Compound & Space group & Case & Method & Result \\
\hline
orthorhombic NbNiAs(111) surface & #62 & without spin polarization & r²SCAN & workfunction 4.2 eV \\
monoclinic Mg3ZnV8O16 & #5 & - & r2SCAN+U & V a-axis RMS displacement at 298 K 0.061 angstrom; b-axis RMS displacement of V at 298 K 0.062 angstrom; rms displacement of V along c at 298 K 0.062 angstrom; O a-axis RMS displacement at 298 K 0.070 angstrom; b-axis RMS displacement of O at 298 K 0.069 angstrom; rms displacement of O along c at 298 K 0.070 angstrom \\